Simulation summary

According to r²SCAN, trigonal LaCu3S3 in #162 has an effective mass of holes in the a–b plane of 0.67 m₀ and an effective hole mass along the crystallographic c axis of 1.5 m₀.
According to r²SCAN, the F 1s XPS peak of trigonal Rb2ZrF6 in #164 (reference: LiF, in space group 225) has a XPS chemical shift of -0.72 eV, an initial-state shift of 0.05 eV and a core-level shift due to final-state effects of -0.77 eV.
At the r²SCAN level, tetragonal CoNiPt6 in #123 shows a real part of the dielectric constant at a wavelength of 633 nm of -16 and an imaginary part of the relative permittivity at 633 nm of 27.
According to r²SCAN, triclinic Li7CmO6 in #1 has a total moment μ_tot of 5 μB per formula unit and a μ_0M of 0.41 T.
At the r²SCAN level, cubic CoRh2Zn in #225 shows a magnetic moment per atom of 1.0 μB/atom.
According to CHGNet 0.3.0 (machine-learned potential), D022 TaPd3 in I4/mmm (+1.5% biaxial strain in the (001) plane) has a lowest ω_opt(Γ) (< 0 if imaginary) of 65.15 cm⁻¹.
At the r2SCAN+rVV10 with HSE06 band edges level, the cubic NaF(100)/rock-salt KF(100) interface shows a VBM of the film relative to the substrate of -0.210 eV and a CBM of the film relative to the substrate of 0.226 eV.
At the r2SCAN+U level, rhombohedral Ba2CaCo2O6 in #166 (remark: has imaginary modes) shows a min. phonon freq. (imag. as negative) of -122 cm⁻¹, a high-frequency edge of the phonon DOS of 795 cm⁻¹ and a highest zone-center longitudinal optical phonon frequency of 774 cm⁻¹.